Within r2SCAN+rVV10, LaSeBr (P4/nmm) is found to have a unit cell volume of 186.9 Å³ and a number of formula units Z of 2. Hf<sub>2</sub>OsRh (P4/mmm, no. 123) was studied in r²SCAN, where its unit cell volume equals 68.20 Å³, its number of formula units Z equals 1 and its volume per atom equals 17.05 Å³. Within HSEsol, rock-salt SrS (Fm-3m) is found to have a volume of the unit cell (8 atoms) of 213.5 Å³ and a volume per atom of 26.69 Å³. AlIn<sub>3</sub> (P4/mmm, no. 123) was studied in r²SCAN, where its unit cell volume equals 95.40 Å³, its number of atoms in the cell equals 4 and its volume per atom equals 23.85 Å³. AgZr (P-3m1) was studied in AM05, where its unit cell volume (Z = 2) equals 77.47 Å³. Ge<sub>3</sub>Si<sub>2</sub>Sn (Cc, no. 9) was studied in PBEsol, where its volume of the conventional unit cell equals 560.9 Å³ and its number of formula units Z equals 4. Within PBEsol, F<sub>6</sub>K<sub>2</sub>Rh (P-3m1, no. 164) is found to have a volume of the unit cell of 131.4 Å³ and a number of atoms in the cell of 9. Al<sub>2</sub>Mg<sub>2</sub>S<sub>2</sub>Se<sub>3</sub> (P-3m1, no. 164) was studied in r2SCAN+rVV10, where its unit cell volume equals 197.5 Å³, its number of formula units Z equals 1 and its volume per atom equals 21.95 Å³. Within r²SCAN, InO<sub>6</sub>RuSr<sub>2</sub> (R-3, no. 148) is found to have a unit-cell volume (hexagonal axes, 30 atoms) of 391.2 Å³. Au<sub>2</sub>BiIn (Cm, no. 8) was studied in r²SCAN, where its conventional cell volume equals 195.8 Å³ and its number of atoms in the cell equals 8. Al<sub>8</sub>BaSr (Cmmm, no. 65) was studied in PBEsol, where its unit cell volume equals 446.1 Å³, its number of formula units Z equals 2 and its volume per atom equals 22.31 Å³. Within PBEsol, Li2HgSiS3Se (Cm) is found to have a unit cell volume of 335.6 Å³, a number of formula units Z of 2 and a volume per atom of 20.98 Å³. BrCaCl (P2<sub>1</sub>/m, no. 11) was studied in OFR2, where its cell volume V equals 162.8 Å³, its number of atoms in the cell equals 6 and its volume per atom equals 27.14 Å³. BeB2O4 (I-4) was studied in r²SCAN, where its cell volume V equals 96.74 Å³, its number of atoms in the cell equals 14 and its volume per atom equals 6.910 Å³. Within MS1, NbPb<sub>2</sub>TaY<sub>2</sub> (P-4m2, no. 115) is found to have a cell volume V of 145.5 Å³, a number of formula units Z of 1 and a volume per atom of 24.25 Å³. Within SevenNet-l3i5 (machine-learned potential), F<sub>5</sub>Li<sub>2</sub>Na<sub>3</sub> (R-3m, no. 166) is found to have a unit cell volume (hexagonal axes) of 334.2 Å³ and a number of atoms in the cell of 30.